Computed values

Compound  Functional  Remark  Result  lab value
Ge/Si0.75Ge0.15625Sn0.09375 heterojunction, strained to Ge (001)  HSE06 + spin-orbit coupling  -  hole barrier from the first layer into the second 0.348 eV; calculated first layer's gap 0.716 eV  -
Si1−xGex (x = 0.875)/Al0.375Ga0.625As0.5625P0.4375 heterojunction, strained to Ge (110)  HSE06 + spin-orbit coupling  -  hole barrier from the first layer into the second 0.891 eV; calculated first layer's gap 0.767 eV; calculated second layer's gap 1.966 eV  -
ZnO/MgxZn1−xO (x = 0.375) heterojunction, strained to ZnO (0001)  HSE06 + spin-orbit coupling  this method failed a lab check: barrier for holes  hole barrier from the first layer into the second 0.360 eV  -
BaTiO3/SrSnO3 heterojunction, strained to BaTiO3 (001)  a dielectric-dependent hybrid + spin-orbit coupling  -  hole barrier from the first layer into the second 0.978 eV; calculated first layer's gap 3.187 eV; calculated second layer's gap 4.503 eV  -
KNbO3/SrHfO3 heterojunction, strained to KNbO3 (001)  a dielectric-dependent hybrid + spin-orbit coupling  -  hole barrier from the first layer into the second 0.375 eV; calculated first layer's gap 2.889 eV; calculated second layer's gap 6.318 eV  -
CaZrxHf1−xO3 (x = 0.5)/LaScxIn1−xO3 (x = 0.5) heterojunction, strained to LaSc0.5In0.5O3 (001)  a dielectric-dependent hybrid + spin-orbit coupling  -  hole barrier from the first layer into the second -0.523 eV; calculated first layer's gap 6.240 eV; calculated second layer's gap 6.361 eV  -
NaTa0.25Sb0.75O3/K0.5Ag0.5TaO3 on NaTa0.25Sb0.75O3(001)  a dielectric-dependent hybrid + spin-orbit coupling  -  hole barrier from the first layer into the second -1.302 eV; calculated first layer's gap 4.698 eV; calculated second layer's gap 3.259 eV  -
CdxZn1−xO (x = 0.125)/Mg0.125Cd0.1875Zn0.6875O heterojunction, strained to ZnO (10−10)  HSE06 + spin-orbit coupling  this method failed a lab check: barrier for holes  hole barrier from the first layer into the second 0.091 eV  -
β-Al0.25In0.25Ga1.5O3/β-Ga2O3 on β-Ga2O3(001)  a dielectric-dependent hybrid + spin-orbit coupling  this method failed a lab check: barrier for holes  hole barrier from the first layer into the second 0.00674 eV  -
In0.25Ga0.75P/MgS0.6875Se0.3125 on GaAs(110)  HSE06 + spin-orbit coupling  -  hole barrier from the first layer into the second 1.76 eV; calculated first layer's gap 1.90 eV; calculated second layer's gap 3.99 eV  -
Sr0.5Pb0.5ZrO3/Ca0.5Pb0.5Zr0.75Hf0.25O3 on Sr0.5Pb0.5ZrO3(001)  a dielectric-dependent hybrid + spin-orbit coupling  -  hole barrier from the first layer into the second -0.130 eV; calculated first layer's gap 4.310 eV; calculated second layer's gap 4.440 eV  -
NaTaO3/NaNbO3 heterojunction, strained to NaTaO3 (001)  a dielectric-dependent hybrid + spin-orbit coupling  -  hole barrier from the first layer into the second -0.201 eV; calculated first layer's gap 4.481 eV; calculated second layer's gap 3.532 eV  -
β-(AlxGa1−x)2O3 (x = 0.25)/β-AlInxGa1−xO3 (x = 0.5) heterojunction, strained to β-AlIn0.5Ga0.5O3 (010)  a dielectric-dependent hybrid + spin-orbit coupling  this method failed a lab check: barrier for holes  hole barrier from the first layer into the second 0.174 eV  -
β-Al1.25In0.25Ga0.5O3/β-(AlxGa1−x)2O3 (x = 0.375) heterojunction, strained to β-Al1.25In0.25Ga0.5O3 (−201)  a dielectric-dependent hybrid + spin-orbit coupling  this method failed a lab check: barrier for holes  hole barrier from the first layer into the second 0.033 eV  -
Hg0.25Mg0.75S0.875Te0.125/Al0.875Ga0.125P0.375Sb0.625 on InP(110)  HSE06 + spin-orbit coupling  -  hole barrier from the first layer into the second -1.34 eV; calculated first layer's gap 2.18 eV; calculated second layer's gap 1.38 eV  -
β-AlInxGa1−xO3 (x = 0.5)/β-(AlxGa1−x)2O3 (x = 0.375) heterojunction, strained to β-Al0.5Ga1.5O3 (001)  a dielectric-dependent hybrid + spin-orbit coupling  this method failed a lab check: barrier for holes  hole barrier from the first layer into the second 0.193 eV  -
InxAl1−xAs (x = 0.5)/Al0.5Ga0.5As0.5Sb0.5 heterojunction, strained to InP (001)  HSE06 + spin-orbit coupling  -  hole barrier from the first layer into the second -0.456 eV; calculated first layer's gap 1.429 eV; calculated second layer's gap 1.462 eV  -
AlxGa1−xAs (x = 0.4375)/Cd0.625Mg0.375S0.5625Se0.4375 heterojunction, strained to In0.6875Al0.3125P (110)  HSE06 + spin-orbit coupling  -  hole barrier from the first layer into the second 1.33 eV; calculated first layer's gap 1.59 eV; calculated second layer's gap 2.41 eV  -
InAs/Al0.5Ga0.5As0.4375Sb0.5625 heterojunction, strained to InP (001)  HSE06 + spin-orbit coupling  -  hole barrier from the first layer into the second -0.105 eV; calculated first layer's gap 0.319 eV  -
In0.1875Al0.3125Ga0.5N/AlxGa1−xN (x = 0.0625) heterojunction, strained to GaN (10−10)  HSE06 + spin-orbit coupling  this method failed a lab check: barrier for holes  hole barrier from the first layer into the second -0.0728 eV  -
GaN/AlN on AlN(0001)  HSE06 + spin-orbit coupling  this method failed a lab check: barrier for holes  hole barrier from the first layer into the second 0.894 eV  the interface of AlN with GaN: valence band offset 0.6 eV (GaN's edge is the higher, film, GaN/AlN order, SiC or Al2O3 substrate, XPS)
In0.125Al0.75Ga0.125N/AlN heterojunction, strained to AlN (0001)  HSE06 + spin-orbit coupling  this method failed a lab check: barrier for holes  hole barrier from the first layer into the second 0.480 eV  -
SrHfO3/SrZrO3 on SrZrO3(001)  a dielectric-dependent hybrid + spin-orbit coupling  -  hole barrier from the first layer into the second 0.020 eV; calculated first layer's gap 6.427 eV; calculated second layer's gap 5.925 eV  -